First-principles data

A Cd dopant on a Cu site in chalcopyrite-type CuPN2 (in equilibrium with the competing phases the host would decompose into) was studied in r2SCAN with HSE06 band edges (remark: further charges may be stable), where its formation energy with Fermi level at valence band top (charge +1) equals 0.37 eV and its formation energy with Fermi level at valence band top (charge -1) equals 7.49 eV.

2H-LaBr2 was studied in HSE06, where its electronic permittivity equals 5.94, its refractive index equals 2.44, its birefringence equals 0.773, its reflectance below the gap equals 0.175 and its electronic polarisability equals 14.9 Å³ per formula unit.